{"compound": "AmBiO3", "space_group": "C2/m, monoclinic", "method": "HSE06", "calculated energy gap [eV]": 2.03}
{"compound": "Ag2IF·H2O", "space_group": "P2_1, monoclinic", "method": "r2SCAN+rVV10", "DOS effective mass md* of the conduction band [mₑ]": 0.28, "Nc at 300 K [cm^-3]": 3.8e+18, "energy separation between the two lowest conduction bands [eV]": 1.74, "mh* [mₑ]": 0.93, "DOS effective mass m*_DOS (holes) [mₑ]": 1.7, "effective density of states at the valence band edge at 300 K [cm^-3]": 5.5e+19}